Calculated properties

Q: What does DFT (r2SCAN) give for La₃AgAl₃Sn₂ (space group P6̄2m)?
A: The unit cell volume (Z = 1) is 230.8 Å³.

Task: estimate the MACE-MPA-0 (machine-learned potential) result for Al5Ga (space group Cmmm).
Answer: volume of the conventional unit cell (12 atoms) 199.5 Å³